Mo₂IrRh in P4/mmm, tetragonal, (001) in-plane biaxial strain of +0.8% by r²SCAN -> mean atomic volume 15 Å³/atom
Eu2P3N7 in P-421m by r²SCAN -> mean Bader charge on europium atoms 1.96 e, mean Bader charge on phosphorus atoms 3.57 e, mean Bader charge on nitrogen atoms -2.09 e
ErGa₆ in P4/nbm, tetragonal by r²SCAN -> formation energy per atom -0.3 eV/atom
ordered ZnSe₀.₇₅S₀.₂₅ in P4̄3m, cubic, point defect S_Zn by r2SCAN with HSE06 band edges -> (2+/+) CTL above the VBM 0.02 eV, (2+/+) CTL below the CBM 2.56 eV, (+/0) CTL above the VBM 0.46 eV, (+/0) CTL below the CBM 2.12 eV, (0/-) CTL above the VBM 1.70 eV, (0/-) CTL below the CBM 0.88 eV
amorphous zinc-tin-oxygen (20 at.% Zn, 20 at.% Sn and 60 at.% O), point defect Ti_Sn by HSE06 (remark: this method missed its lab check; a learned potential made the glass; only 2 of 6 sites gave a value) -> trap level σ over sites (vertical transition -1 → 0, energies from E_v) 0.13 eV
CsVO₃ in Pbcm, orthorhombic, positive charge carriers (holes) by r2SCAN with spin–orbit coupling (remark: The holes are so heavy that they may hop rather than move in bands, which the calculation assumes) -> thermopower at 600 K for a doping level of 1e+18 cm⁻³ 852 uV/K, thermopower at 600 K for a doping level of 1e+19 cm⁻³ 654 uV/K, thermopower at 600 K for a doping level of 1e+20 cm⁻³ 455 uV/K, thermopower at 600 K for a doping level of 1e+21 cm⁻³ 256 uV/K
CdPtAgAu5 in Immm by PBEsol -> mean atomic volume 17 Å³/atom
a-Te₀.₅₇Ge₀.₂₉Ga₀.₁₄ by r2SCAN+rVV10 (remark: a learned potential made the glass) -> volumetric mass density 5.374 g/cm³, modulus of elasticity 26.7 GPa, average CN 3.00, avg. bond length 2.696 angstrom, per-atom formation energy -0.0620 eV/atom